formula, space group, method, result
BaZnSb2, "I4/mmm, No. 139", r²SCAN+rVV10, "solar absorptance of a flat surface 54 %; −ε′/ε″ (555 nm) 0.00; R at 555 nm 27 %; T_vis (daylight, 10 nm thick film) 51 %; reflectance contrast between polarisations at 555 nm 12 points"
YScSe2, "P-3m1, No. 164", DFT (r2SCAN), solar absorptance of a flat surface 53 %; −ε′/ε″ (633 nm) 0.58; R at 633 nm 52 %; visible light transmittance of a 10 nm thick film 64 %
ZrTiRh, "I4mm, No. 107", r²SCAN+rVV10, "solar absorptance of a flat surface 39 %; −ε′/ε″ (633 nm) 0.00; R at 633 nm 60 %; T_vis (daylight, 10 nm thick film) 14 %; reflectance contrast between polarisations at 633 nm 5 points; average interband ε2 from 800 to 2500 nm 46.5"
RhIrP, F-43m, DFT (r2SCAN), "solar absorptance of a flat surface 38 %; −ε′/ε″ (633 nm) 0.00; R at 633 nm 45 %; T_vis (daylight, 10 nm thick film) 29 %; reflectance contrast between polarisations at 633 nm 0 points"
PtZnSi, Pnma, DFT (r2SCAN), "solar absorptance of a flat surface 44 %; −ε′/ε″ (633 nm) 0.00; R at 633 nm 48 %; T_vis (daylight, 10 nm thick film) 32 %"
ThNi2Si2, I4/mmm, DFT (r2SCAN), "solar absorptance of a flat surface 48 %; −ε′/ε″ (633 nm) 0.00; R at 633 nm 47 %; reflectance contrast between polarisations at 633 nm 4 points; principal plasma energy ratio ħω_p,mid/ħω_p,max 0.75"
ScMg2Ga2Al5, "Cmmm, No. 65", DFT (r2SCAN), "solar absorptance of a flat surface 28 %; −ε′/ε″ (300 nm) 1.90; R at 300 nm 79 %; T_vis (daylight, 10 nm thick film) 9 %; reflectance contrast between polarisations at 300 nm 1 points; principal plasma energy ratio ħω_p,mid/ħω_p,max 0.99"
LiPtSn, "F-43m, No. 216", DFT (r2SCAN), "solar absorptance of a flat surface 24 %; −ε′/ε″ (633 nm) 2.14; R at 633 nm 82 %; T_vis (daylight, 10 nm thick film) 45 %; reflectance contrast between polarisations at 633 nm 0 points; principal plasma energy ratio ħω_p,mid/ħω_p,max 1"
SrPt2Al2, "P4/nmm, No. 129", r²SCAN+rVV10, "solar absorptance of a flat surface 31 %; principal plasma energy ratio ħω_p,mid/ħω_p,max 1; volume-normalized absorption cross-section of a small spherical particle in water, averaged over λ = 400–700 nm 30.7 μm² per μm³"
NiAs-type titanium monoantimonide, "P63/mmc, No. 194", DFT (r2SCAN), "solar absorptance of a flat surface 52 %; −ε′/ε″ (800 nm) 0.00; R at 800 nm 45 %; T_vis (daylight, 10 nm thick film) 24 %"
CaPd2P2, "I4/mmm, No. 139", DFT (r2SCAN), "solar absorptance of a flat surface 51 %; −ε′/ε″ (800 nm) 0.08; R at 800 nm 44 %; T_vis (daylight, 10 nm thick film) 36 %; reflectance contrast between polarisations at 800 nm 21 points"
SrPtGe, Pnma, DFT (r2SCAN), "solar absorptance of a flat surface 45 %; −ε′/ε″ (633 nm) 0.21; R at 633 nm 48 %; T_vis (daylight, 10 nm thick film) 45 %; reflectance contrast between polarisations at 633 nm 20 points"